First-principles data

Q: What does r2SCAN meta-GGA give for cobalt chromium telluride (CoCr₃Te₆) in P3̄1m, No. 162?
A: The shear modulus is 27 GPa and the Young's modulus is 67 GPa.

Q: What does r2SCAN+rVV10 give for AuSbTe₂ in R3̄m, No. 166?
A: The shear modulus is 24.1 GPa, the Young's modulus is 65.1 GPa, the Poisson ratio is 0.35, the density is 8.87 g/cm³, the hydrostatic bulk modulus is 71.6 GPa and the universal anisotropy index is 1.0.

Q: What does r2SCAN meta-GGA give for Na2Y3(TeO3)4Cl3 in C2/c?
A: The shear modulus is 26.1 GPa, the Young's modulus is 66.9 GPa, the Poisson ratio is 0.28, the density is 4.71 g/cm³, the hydrostatic bulk modulus is 48.1 GPa and the universal anisotropy index is 1.2.

Q: What does r2SCAN+U give for MgMn₅O₉F in P1, No. 1?
A: The shear modulus is 49.7 GPa, the Young's modulus is 122 GPa, the Poisson ratio is 0.22, the density is 4.13 g/cm³, the hydrostatic bulk modulus is 59.0 GPa and the universal anisotropy index is 3.3.

Task: estimate the r2SCAN meta-GGA result for intermetallic Sc₃Mg₂Zr₃ in Immm, No. 71.
Answer: shear modulus 35.0 GPa, Young's modulus 88.6 GPa, Poisson ratio 0.27, density 4.04 g/cm³, hydrostatic bulk modulus 62.8 GPa and universal anisotropy index 1.2

Q: What does r2SCAN+rVV10 give for Ca₂BN in C2/m, No. 12?
A: The shear modulus is 26.7 GPa, the Young's modulus is 66.9 GPa, the Poisson ratio is 0.25, the density is 2.23 g/cm³, the hydrostatic bulk modulus is 40.4 GPa and the universal anisotropy index is 1.9.

Task: estimate the r2SCAN meta-GGA result for Cu3Ga2(SeO3)6 in P21/c.
Answer: shear modulus 31.7 GPa, Young's modulus 81.0 GPa, Poisson ratio 0.28, density 4.77 g/cm³, hydrostatic bulk modulus 58.0 GPa and universal anisotropy index 0.61

Task: estimate the r2SCAN+rVV10 result for barium zinc antimonide (Ba₂Zn₂Sb₃) in C2/m, No. 12.
Answer: shear modulus 25.9 GPa, Young's modulus 64.3 GPa, Poisson ratio 0.24, density 5.84 g/cm³, hydrostatic bulk modulus 41.3 GPa and universal anisotropy index 0.33

Q: What does r2SCAN meta-GGA give for intermetallic Y₃Pt₂Al₉ in Immm, No. 71?
A: The shear modulus is 68.3 GPa, the Young's modulus is 165 GPa, the Poisson ratio is 0.21, the density is 5.72 g/cm³, the hydrostatic bulk modulus is 93.9 GPa and the universal anisotropy index is 0.21.

Q: What does r2SCAN meta-GGA give for beta-Zr₂O(PO₄)₂?
A: The shear modulus is 66 GPa and the Young's modulus is 173 GPa.

Task: estimate the r2SCAN meta-GGA result for intermetallic Ho₂HgPb₃ in Amm2, No. 38.
Answer: shear modulus 23 GPa and Young's modulus 61 GPa

Task: estimate the r2SCAN meta-GGA result for barium magnesium nitride (BaMg₂N₂) in P3̄m1, No. 164.
Answer: shear modulus 63 GPa and Young's modulus 154 GPa